DFT (r2SCAN) run on USbS (P4/nmm) finished: occupied Sb 5p band center relative to the Fermi level = -3.44 eV, number of 3p electrons per sulfur atom in filled states = 4.5, occupied S 3p band center relative to the Fermi level = -4.01 eV
r2SCAN+rVV10 run on CdSnSbAs (Cc) finished: occupied Sb 5s band center relative to the Fermi level = -9.29 eV, number of 5p electrons per antimony atom in filled states = 3.8, occupied Sb 5p band center relative to the Fermi level = -2.38 eV, number of 4s electrons per arsenic atom in filled states = 1.7, occupied As 4s band center relative to the Fermi level = -11.00 eV, number of 4p electrons per arsenic atom in filled states = 4.0
DFT (r2SCAN) run on ZrScCSe (P63mc) finished: occupied Se 4p band center relative to the Fermi level = -4.28 eV
r2SCAN+rVV10 run on La6GeBi2Te3 (C2/m) finished: occupied Te 5s band center relative to the Fermi level = -11.97 eV, number of 5p electrons per tellurium atom in filled states = 4.4, occupied Te 5p band center relative to the Fermi level = -3.73 eV